Computed values

When Ta incorporated on the W sublattice in Rb3NaW2O8 (P-3m1) (1 in every 6 substituted) is calculated with r2SCAN+rVV10, the total spin moment per cell is 1 μB and the largest local magnetic moment (spin contribution) is 0.386 μB.

We ran DFT (r2SCAN) on Ga incorporated on the B sublattice in dolomite-type MnB2SnO6 (1 in every 8 substituted) and found that its total spin moment per cell is 20 μB and its largest local magnetic moment (spin contribution) is 4.473 μB.

When Y incorporated on the Zr sublattice (site 4 of 4) in Sr4Zr4O11 (P1) (1 in every 8 substituted) is calculated with r2SCAN+rVV10, the total spin moment per cell is 1 μB and the largest local magnetic moment (spin contribution) is 0.048 μB.

We ran DFT (LDA) on a neutral Y vacancy in YFeGe2 (R-3m) (supercell size: 32 atoms) (remark: not the ground state; doubtful) and found that its total spin moment per cell is 11.94 μB.

When Fe incorporated on the Si sublattice (site 1 of 3) in orthorhombic barium silicide (1 in every 32 substituted) is calculated with DFT-PBEsol, the total spin moment per cell is 4 μB and the largest local magnetic moment (spin contribution) is 2.590 μB.

When Hf incorporated on the Al sublattice in monoclinic aluminum orthoniobate (dopant: Hf, 25%) is calculated with DFT (r2SCAN), the total spin moment per cell is 1 μB.

We ran r2SCAN+D4 on a neutral Li vacancy in tetragonal antiperovskite Li2HOCl (supercell size: 40 atoms) and found that its total spin moment per cell is 1 μB and its largest local magnetic moment (spin contribution) is 0.237 μB.

When As substituting for O (site 1 of 5) in Ba2TiSnO6 (Pmm2) (1 in 24) is calculated with DFT-PBEsol, the total spin moment per cell is 1 μB and the largest local magnetic moment (spin contribution) is 0.365 μB.

We ran DFT-PBEsol on Li incorporated on the Pd sublattice (site 2 of 2) in D022 VPd3 (I4/mmm) (1 in every 24 substituted) (remark: doubtful) and found that its total spin moment per cell is 2.675 μB.